Simulation summary

Crystal	System	Theory	Binding energy (positive if they attract) (Fermi level at the host's own trapped hole's level) [eV]	Binding energy (positive if they attract) (Fermi level at mid-gap) [eV]	Binding energy (positive if they attract) (between neutral defects) [eV]
m-HfO$_{2}$	lithium–tin complex (Li$_{\mathrm{i}}$–Sn$_{\mathrm{Hf}}$)	hybrid DFT (HSE06)	0.16	0.21	1.10